DFT results

According to PBEsol, wurtzite SiGe (P63mc) has a conventional cell volume of 85.81 Å³ and a number of formula units Z of 2.

At the r2SCAN level, MgPdAl intermetallic (Cmcm, no. 63) shows a unit cell volume of 205.8 Å³ and a number of formula units Z of 4.

At the r²SCAN+U level, magnesium zinc molybdenum oxide (MgZnMoO4) (Imma, no. 74) shows a cell volume of 312.5 Å³ and a number of formula units Z of 4.

At the LDA level, indium bismuthide (InBi) (P4/nmm, no. 129) shows a unit cell volume of 116.2 Å³ and a number of atoms in the cell of 4.

At the vdW-DF-cx level, strontium indium arsenide (SrIn2As2) (P63/mmc, no. 194) shows a volume of the conventional unit cell (Z = 2) of 280.5 Å³.

According to MACE-MPA-0 (machine-learned potential), lanthanum scandium oxide (LaScO) (P4/nmm, no. 129) has a unit-cell volume (Z = 2) of 154.1 Å³ and a volume per atom of 25.69 Å³.

At the r2SCAN level, Au2AgIn2Sn (P-4m2) shows a cell volume V (6 atoms) of 138.9 Å³.

At the r2SCAN level, B2CO (I-42d, no. 122) shows a cell volume (Z = 4) of 102.7 Å³.

According to PET-OMAD-S (machine-learned potential), Y2CuGa intermetallic (Fm-3m, no. 225) has a volume of the unit cell of 339.9 Å³ and a number of formula units Z of 4.

At the PET-OMat-S (machine-learned potential) level, calcium carbide (Ca2C3) (Pnnm, no. 58) shows a conventional cell volume (Z = 2) of 173.8 Å³.

According to BEEF-vdW, LiSi2N3 (Cmc21) has a volume of the conventional unit cell (24 atoms) of 236.2 Å³ and a volume per atom of 9.840 Å³.

At the r²SCAN+rVV10 level, Ca3TeSe2 (P-3m1, no. 164) shows a unit cell volume (6 atoms) of 166.4 Å³.

At the r²SCAN+D3(BJ) level, hafnium tantalum telluride (Hf2TaTe6) (C2/m, no. 12) shows a volume of the conventional unit cell (Z = 2) of 540.6 Å³.

According to HSE06, V3W2Al intermetallic (P4/mmm, no. 123) has a conventional cell volume of 85.60 Å³, a number of formula units Z of 1 and a volume per atom of 14.27 Å³.

According to r2SCAN, titanium cobalt lead silicide (Ti3Co3PbSi2) (P-62m, no. 189) has a conventional cell volume of 129.0 Å³ and a number of formula units Z of 1.

According to optB88-vdW, sodium bismuth oxide (Na4Bi2O) (P2/m, no. 10) has a cell volume V (42 atoms) of 971.0 Å³.

According to r2SCAN, Nd2Mn2AlGeSi2 (Amm2) has a unit cell volume of 314.2 Å³, a number of atoms in the cell of 16 and a volume per atom of 19.64 Å³.

At the r2SCAN level, magnesium manganese rhodium carbide (MgMnRh2C) (P4/mmm, no. 123) shows a unit cell volume of 65.25 Å³ and a number of formula units Z of 1.

At the LDA level, Mg4SSe2Te (Cm, no. 8) shows a volume of the conventional unit cell of 424.5 Å³ and a number of atoms in the cell of 16.

According to r2SCAN, UMoN4 (P4/mmm) has a conventional cell volume of 65.51 Å³, a number of formula units Z of 1 and a volume per atom of 10.92 Å³.

At the r2SCAN level, lithium magnesium plutonium oxide (Li3Mg2PuO6) (C2/m, no. 12) shows a unit cell volume (Z = 2) of 244.1 Å³.

According to PET-OMat-S (machine-learned potential), Nb3WNi2Al6 intermetallic (R3m, no. 160) has a unit-cell volume (hexagonal axes) of 530.6 Å³ and a number of formula units Z of 3.

At the optB86b-vdW level, GdIn3 intermetallic (Pm-3m, no. 221) shows a unit cell volume of 99.08 Å³ and a number of atoms in the cell of 4.

At the PBEsol level, SbB7P6As2 (P3m1, no. 156) shows a unit cell volume (16 atoms) of 214.6 Å³.